Simulation summary

With a dielectric-dependent hybrid+SOC, we obtain for SrZrO3/PbZr0.25Hf0.75O3 on Ba0.5Pb0.5ZrO3(001) a VBO (SrZrO3 relative to PbZr0.25Hf0.75O3) of -1.157 eV, a calculated bandgap of SrZrO3 of 5.866 eV and a calculated bandgap of PbZr0.25Hf0.75O3 of 3.062 eV.

Calculations on In0.5625Al0.4375P/GaAs0.5625P0.4375 on GaAs(110) with HSE06+SOC yield a VBO (In0.5625Al0.4375P relative to GaAs0.5625P0.4375) of -0.525 eV, a calculated bandgap of In0.5625Al0.4375P of 2.103 eV and a calculated bandgap of GaAs0.5625P0.4375 of 1.591 eV.

With HSE06+SOC, we obtain for SiGe (Ge content 96.875%)/ZnSeTe (Te content 18.75%) on GaAs(110) a VBO (Si0.03125Ge0.96875 relative to ZnSe0.8125Te0.1875) of 1.161 eV, a calculated bandgap of Si0.03125Ge0.96875 of 0.720 eV and a calculated bandgap of ZnSe0.8125Te0.1875 of 2.020 eV.

Calculations on Cd0.875Mg0.125Se0.25Te0.75/InSb on InSb(110) with HSE06+SOC yield a VBO (Cd0.875Mg0.125Se0.25Te0.75 relative to InSb) of -0.857 eV, a calculated bandgap of Cd0.875Mg0.125Se0.25Te0.75 of 1.203 eV and a calculated bandgap of InSb of 0.077 eV.

With HSE06+SOC, we obtain for InAlAs (In content 75%)/In0.5Al0.5As0.125P0.875 on InP(001) a VBO (In0.75Al0.25As relative to In0.5Al0.5As0.125P0.875) of 0.421 eV, a calculated bandgap of In0.75Al0.25As of 0.878 eV and a calculated bandgap of In0.5Al0.5As0.125P0.875 of 1.804 eV.

With a dielectric-dependent hybrid+SOC, we obtain for Sr0.5Pb0.5SnO3/BaHf0.75Ti0.25O3 on La0.5Bi0.5ScO3(001) a VBO (Sr0.5Pb0.5SnO3 relative to BaHf0.75Ti0.25O3) of 0.635 eV, a calculated bandgap of Sr0.5Pb0.5SnO3 of 3.323 eV and a calculated bandgap of BaHf0.75Ti0.25O3 of 4.531 eV.

Calculations on β-(Al0.125Ga0.875)2O3/β-AlIn0.5Ga0.5O3 on β-Ga2O3(−201) with a dielectric-dependent hybrid+SOC (remark: this method failed a lab check: barrier for holes) yield a VBO (β-(Al0.125Ga0.875)2O3 relative to β-AlIn0.5Ga0.5O3) of -0.251 eV.

Calculations on LaAl0.5Sc0.5O3/Ba0.5Sr0.5GeO3 on LaGaO3(001) with a dielectric-dependent hybrid+SOC yield a VBO (LaAl0.5Sc0.5O3 relative to Ba0.5Sr0.5GeO3) of -0.119 eV, a calculated bandgap of LaAl0.5Sc0.5O3 of 6.49 eV and a calculated bandgap of Ba0.5Sr0.5GeO3 of 1.48 eV.